Simulation summary

Calculations on Pd2NiSb6 [P-31m] with MACE-MPA-0 (machine-learned potential) yield a volume of the unit cell (9 atoms) of 215.9 Å³.

Calculations on L10 iron palladium [P4/mmm, tetragonal] with r2SCAN yield a volume of the unit cell of 27.40 Å³ and a number of atoms in the cell of 2.

Calculations on Dy4MgCo [F-43m] with r2SCAN yield a volume of the unit cell (Z = 16) of 2447 Å³.

Calculations on InGaAl2P2Sb2 [P2, monoclinic] with HSE06 yield a volume of the unit cell of 206.6 Å³, a number of formula units Z of 1 and a volume per atom of 25.82 Å³.

Calculations on MgZnO2 [R3m, rhombohedral] with PBE yield a volume of the unit cell (hexagonal axes, 24 atoms) of 299.6 Å³.

Calculations on ScHOSe [P21/m, monoclinic] with PBEsol yield a volume of the unit cell of 111.8 Å³ and a number of atoms in the cell of 8.

Calculations on Ba2Mg2SeS3 [Pmm2, orthorhombic] with MS1 yield a volume of the unit cell (8 atoms) of 211.8 Å³.

With PBEsol, we obtain for InBSb2 [P3m1, trigonal] a volume of the unit cell (4 atoms) of 101.3 Å³.

Calculations on orthorhombic nickel germanide with PBEsol yield a volume of the unit cell of 104.8 Å³, a number of formula units Z of 4 and a volume per atom of 13.10 Å³.

With PET-MAD-S 1.6 (machine-learned potential), we obtain for Cs2AgAuSe2 [P-6m2] a volume of the unit cell of 193.0 Å³ and a number of formula units Z of 1.

With r2SCAN, we obtain for Pb2ZrHfO6 [Pmm2, orthorhombic] a volume of the unit cell of 143.9 Å³ and a number of formula units Z of 1.

With r2SCAN, we obtain for Ir3Si [I4/mcm, tetragonal] a volume of the unit cell of 220.6 Å³ and a number of formula units Z of 4.